Computed values

Cu1 Th2 (space group I4/mcm) was studied in DFT-PBEsol, where its logarithmically averaged phonon energy ħω_log equals 8.4 meV, its defect-free London length λL equals 60 nm, its ξ0 (clean limit) equals 96 nm, its superconducting gap variation over the Fermi surface equals 23 % and its λep⟨(ħω)²⟩ equals 69 meV².

Al1 Re3 Ti4 (space group Im-3m) was studied in DFT-PBEsol, where its logarithmically averaged phonon energy ħω_log equals 22.3 meV, its defect-free London length λL equals 52 nm, its ξ0 (clean limit) equals 119 nm, its superconducting gap variation over the Fermi surface equals 71 % and its λep⟨(ħω)²⟩ equals 382 meV².

Within DFT-PBEsol, BaZn (space group Pm-3m) is found to have a logarithmically averaged phonon energy ħω_log of 8.1 meV, a defect-free London length λL of 48 nm, a ξ0 (clean limit) of 654 nm and a λep⟨(ħω)²⟩ of 43 meV².

lanthanum hexaboride (LaB₆) (space group Pm-3m) was studied in DFT-PBEsol, where its logarithmically averaged phonon energy ħω_log equals 28.2 meV and its λep⟨(ħω)²⟩ equals 739 meV².

Pd1 Pt2 (space group P6₃/mmc) was studied in DFT-PBEsol, where its logarithmically averaged phonon energy ħω_log equals 12.1 meV, its defect-free London length λL equals 37 nm, its ξ0 (clean limit) equals 707 nm and its λep⟨(ħω)²⟩ equals 88 meV².

Au4 Hg1 Na1 (space group F-43m) was studied in DFT-PBEsol, where its logarithmically averaged phonon energy ħω_log equals 5.2 meV, its defect-free London length λL equals 54 nm, its ξ0 (clean limit) equals 5251 nm and its λep⟨(ħω)²⟩ equals 21 meV².

B1 Bi1 Hf2 (space group P6₃/mmc) was studied in DFT-PBEsol, where its logarithmically averaged phonon energy ħω_log equals 13.8 meV, its defect-free London length λL equals 48 nm, its ξ0 (clean limit) equals 1876 nm and its λep⟨(ħω)²⟩ equals 287 meV².

Hg1 Pt1 (space group P4/mmm) was studied in DFT-PBEsol, where its logarithmically averaged phonon energy ħω_log equals 8.5 meV and its λep⟨(ħω)²⟩ equals 15 meV².

Ca1 H1 Si1 (space group R-3m) was studied in DFT-PBEsol, where its logarithmically averaged phonon energy ħω_log equals 27.7 meV and its λep⟨(ħω)²⟩ equals 653 meV².

Cd3 In1 (space group Pm-3m) was studied in DFT-PBEsol, where its logarithmically averaged phonon energy ħω_log equals 5.5 meV, its defect-free London length λL equals 27 nm, its ξ0 (clean limit) equals 1076 nm, its superconducting gap variation over the Fermi surface equals 28 % and its λep⟨(ħω)²⟩ equals 43 meV².

As1 Ba1 Ir1 (space group P2₁3) was studied in DFT-PBEsol, where its logarithmically averaged phonon energy ħω_log equals 11.8 meV and its λep⟨(ħω)²⟩ equals 71 meV².

Within DFT-PBEsol, palladium hydride (PdH) (space group F-43m) is found to have a logarithmically averaged phonon energy ħω_log of 19.7 meV and a λep⟨(ħω)²⟩ of 1462 meV².

Within DFT-PBEsol, Ba1 Ca1 Sr2 (space group Fm-3m) is found to have a logarithmically averaged phonon energy ħω_log of 5.2 meV and a λep⟨(ħω)²⟩ of 7 meV².

Within DFT-PBEsol, TiSiPo (space group P4/nmm) is found to have a logarithmically averaged phonon energy ħω_log of 20.5 meV and a λep⟨(ħω)²⟩ of 178 meV².

Within DFT-PBEsol, Rh2PbBi (space group P-6m2) is found to have a logarithmically averaged phonon energy ħω_log of 9.6 meV and a λep⟨(ħω)²⟩ of 56 meV².

TiNbCN (space group P4/mmm) was studied in DFT-PBEsol, where its logarithmically averaged phonon energy ħω_log equals 30.3 meV, its defect-free London length λL equals 36 nm, its ξ0 (clean limit) equals 52 nm, its superconducting gap variation over the Fermi surface equals 31 % and its λep⟨(ħω)²⟩ equals 1260 meV².

Ag1 H1 Pd1 (space group R3m) was studied in DFT-r2SCAN, where its logarithmically averaged phonon energy ħω_log equals 20.6 meV, its defect-free London length λL with the r2SCAN functional equals 35 nm, its intrinsic coherence length ξ0 from r²SCAN equals 9500 nm and its λep⟨(ħω)²⟩ with the r²SCAN functional equals 1091 meV².

Within DFT-PBEsol, Bi2 Mo1 Zr6 (space group P-62m) is found to have a logarithmically averaged phonon energy ħω_log of 13.0 meV, a defect-free London length λL of 99 nm, a ξ0 (clean limit) of 218 nm, a superconducting gap variation over the Fermi surface of 36 % and a λep⟨(ħω)²⟩ of 122 meV².

NaTl-type LiZn (space group Fd-3m) was studied in DFT-PBEsol, where its logarithmically averaged phonon energy ħω_log equals 17.0 meV, its defect-free London length λL equals 30 nm, its ξ0 (clean limit) equals 2479 nm and its λep⟨(ħω)²⟩ equals 254 meV².

Within DFT-PBEsol, pyrite-type copper diselenide is found to have a logarithmically averaged phonon energy ħω_log of 12.3 meV, a defect-free London length λL of 69 nm, a ξ0 (clean limit) of 104 nm, a superconducting gap variation over the Fermi surface of 35 % and a λep⟨(ħω)²⟩ of 148 meV².

Within DFT-PBEsol, Mg3Ga (space group Pm-3m) is found to have a logarithmically averaged phonon energy ħω_log of 13.5 meV, a defect-free London length λL of 30 nm, a ξ0 (clean limit) of 1411 nm and a λep⟨(ħω)²⟩ of 142 meV².

CaPd2As2 (space group I4/mmm) was studied in DFT-PBEsol, where its logarithmically averaged phonon energy ħω_log equals 8.4 meV, its defect-free London length λL equals 50 nm, its ξ0 (clean limit) equals 572 nm, its superconducting gap variation over the Fermi surface equals 72 % and its λep⟨(ħω)²⟩ equals 88 meV².

C1 N1 Ti2 (space group I4₁/amd) was studied in DFT-PBEsol, where its logarithmically averaged phonon energy ħω_log equals 45.1 meV, its defect-free London length λL equals 42 nm, its ξ0 (clean limit) equals 854 nm and its λep⟨(ħω)²⟩ equals 1135 meV².

Within DFT-PBEsol, ditantalum boride (Ta₂B) (space group I4/m) is found to have a logarithmically averaged phonon energy ħω_log of 20.6 meV, a defect-free London length λL of 51 nm, a ξ0 (clean limit) of 1525 nm and a λep⟨(ħω)²⟩ of 285 meV².